First-principles data

With DFT-HSE06, we obtain for tetragonal zinc hafnium bismuth antimonide Zn₄Hf₄BiSb₃ in I4mm a unit cell volume (Z = 2) of 516.3 Å³. With DFT (LDA), we obtain for MgAg2In in Fm-3m a cell volume V (16 atoms) of 280.9 Å³ and a volume per atom of 17.55 Å³. With DFT-PBE, we obtain for cubic zirconium (Zr) in Fm3̄m a cell volume V of 92.83 Å³ and a number of atoms in the cell of 4. Calculations on cubic intermetallic CaZn₃ in Pm3̄m with MS1 yield a volume of the conventional unit cell of 81.36 Å³, a number of formula units Z of 1 and a volume per atom of 20.34 Å³. Calculations on B2 RhIn with DFT-PBE yield a cell volume V (Z = 1) of 33.79 Å³ and a volume per atom of 16.90 Å³. Calculations on tetragonal KRbLa₂Sn₄O₁₂ in I4/mmm with DFT-PBE yield a unit cell volume of 559.2 Å³, a number of formula units Z of 2 and a volume per atom of 13.98 Å³. With DFT-r2SCAN, we obtain for triclinic B₃NO₆ in P1 a unit-cell volume of 679.6 Å³, a number of formula units Z of 4 and a volume per atom of 16.99 Å³. Calculations on tetragonal MgCdSnPbS₄ in I4̄ with DFT-r2SCAN yield a unit cell volume (Z = 2) of 463.4 Å³.